DFT results

LiCa2NpO6 (P21/c, no. 14), element: Np; harmonic phonons in HSE06 (as a correction to r2SCAN's); lowest optical phonon at Γ (negative if imaginary) by HSE06 -33 cm⁻¹; highest phonon at Γ without the LO shift by HSE06 762 cm⁻¹; lowest phonon among the waves that double the cell (negative if imaginary) by HSE06 -77 cm⁻¹; most imaginary phonon (negative, or 0 if there is none) by HSE06 -77 cm⁻¹; top of the phonon spectrum by HSE06 765 cm⁻¹